DFT results

[r²SCAN+rVV10 shifted to the HSE06 gap] C₁₄H₁₈F₄I₂N₂S₂ (P1̄, no. 2): direct absorption edge (α = 1 μm⁻¹) = 4.31 eV, computed offset of the absorption onset above the band gap = 0.08 eV, direct absorption edge (α = 10 μm⁻¹) = 4.92 eV, direct absorption coefficient at 589 nm = 0.00 per μm, ideal solar cell efficiency for a 0.5 μm thick absorber with direct absorption only = 0.0 %
[r²SCAN+U shifted to the HSE06 gap] TiGa₂F₈ (C2/m, no. 12): direct absorption edge (α = 1 μm⁻¹) = 3.18 eV, computed offset of the absorption onset above the band gap = 0.00 eV, direct absorption edge (α = 10 μm⁻¹) = 3.26 eV, direct absorption coefficient at 589 nm = 0.00 per μm, ideal solar cell efficiency for a 0.5 μm thick absorber with direct absorption only = 2.9 %